First-principles data

tetragonal scandium titanium nitride (Sc3Ti2N5) [I4/mmm] by r2SCAN => unit cell volume (20 atoms) 211.2 Å³, volume per atom 10.56 Å³
tetragonal LaPdGe2Sn [I4mm] by r²SCAN+rVV10 => unit cell volume 218.6 Å³, number of formula units Z 2
monoclinic ordered PdIn0.25Al0.75 [P21] by r2SCAN => unit cell volume (32 atoms) 489.3 Å³
rutile ruthenium oxide by PBE => unit cell volume (6 atoms) 63.81 Å³, volume per atom 10.64 Å³
monoclinic HgCd3SeTe3 [Cm] by PBEsol => unit cell volume (16 atoms) 523.5 Å³, volume per atom 32.72 Å³
triclinic C20H16Br2 [P-1] by r²SCAN+D3(BJ) => unit cell volume 389.6 Å³, number of atoms in the cell 38
monoclinic Ga4Se3S2 [C2/m] by MACE-MPA-0 (machine-learned potential) => unit cell volume 388.2 Å³, number of formula units Z 2
tetragonal tantalum vanadium tungsten arsenide (Ta2VW6As) [P4/nmm] by r2SCAN => unit cell volume 322.4 Å³, number of atoms in the cell 20, volume per atom 16.12 Å³
orthorhombic copper zinc chloride (CuZnCl3) [Cmc21] by r²SCAN+D3(BJ) => unit cell volume 427.0 Å³, number of atoms in the cell 20
cubic EuBa2SbO6 [Fm-3m] by LDA => unit cell volume 592.0 Å³, number of atoms in the cell 40
trigonal cobalt aluminum silicide (Co2AlSi2) [P-3m1] by HSE06 => unit cell volume 59.31 Å³, number of formula units Z 1, volume per atom 11.86 Å³
orthorhombic lithium manganese aluminum fluoride (Li2MnAlF7) [Imma] by PBE+U => unit cell volume 532.4 Å³, number of formula units Z 4
CdZnCl4 [Pmn21] by r²SCAN+rVV10 => unit cell volume (12 atoms) 285.4 Å³
hexagonal GeSiC2 [P63mc] by GFN1-xTB (tight binding) => unit cell volume 94.32 Å³, number of formula units Z 2
CrMoAu10 [C2/m] by r2SCAN => unit cell volume 416.1 Å³, number of formula units Z 2
monoclinic hafnium titanium carbide (Hf2Ti3C4) [C2/m] by r2SCAN => unit cell volume (Z = 2) 223.0 Å³, volume per atom 12.39 Å³
Hf2Ru3Sn [P-3m1] by PET-OMat-S (machine-learned potential) => unit cell volume 101.0 Å³, number of formula units Z 1
Pb2CGe [Cm] by PET-MAD-S 1.6 (machine-learned potential) => unit cell volume (Z = 6) 586.9 Å³
cubic lead niobium fluoride (PbNbF6) [Fm-3m] by PBEsol => unit cell volume (32 atoms) 689.9 Å³
orthorhombic TaSb3O8F4 [Fmmm] by SevenNet-0 (machine-learned potential) => unit cell volume 969.0 Å³, number of atoms in the cell 64, volume per atom 15.14 Å³
tetragonal Ag-Pt-Zn compound AgPt2Zn [I-4m2] by r2SCAN => unit cell volume (8 atoms) 122.7 Å³
orthorhombic Sr-Mg-In-Pd compound SrMgIn4Pd2 [Immm] by LDA => unit cell volume (Z = 2) 350.8 Å³, volume per atom 21.92 Å³
orthorhombic Re-Al compound ReAl6 [Cmcm] by PBEsol => unit cell volume 449.9 Å³, number of atoms in the cell 28
hexagonal Li2NCl [P-6m2] by PET-MAD-S 1.6 (machine-learned potential) => unit cell volume (Z = 2) 103.3 Å³
tetragonal Y-Pt-Zn compound YPt6Zn [P4/mmm] by r2SCAN => unit cell volume (Z = 1) 127.9 Å³
orthorhombic ZrCu3NaSe2S2 [Cmm2] by r2SCAN => unit cell volume (Z = 2) 396.5 Å³
Hf3S5Te [R3] by r²SCAN+D3(BJ) => unit cell volume (hexagonal axes, 27 atoms) 657.5 Å³, volume per atom 24.35 Å³
cubic PbK2IF6 [Fm-3m] by r2SCAN => unit cell volume 969.2 Å³, number of atoms in the cell 40, volume per atom 24.23 Å³
rocksalt germanium monoselenide [Fm-3m] by LDA => unit cell volume (8 atoms) 175.5 Å³
MnCo3Pd [Imm2] by HSE06 (remark: doubtful: the cell isn't fully relaxed) => unit cell volume 134.4 Å³, number of formula units Z 2
Sc2NiSi [P21/m] by r²SCAN+rVV10 => unit cell volume (Z = 2) 138.6 Å³, volume per atom 17.33 Å³
hexagonal Zr5Si3B [P63/mcm] by PBE => unit cell volume 315.9 Å³, number of formula units Z 2